DFT results

Ga3Ge2As3H4Cl4 (P3m1, No. 156)
functional: r²SCAN with independent particles and HSE06's gap, where absorption reaches 1 per μm
absorption onset (α = 1 μm⁻¹): 1.64 eV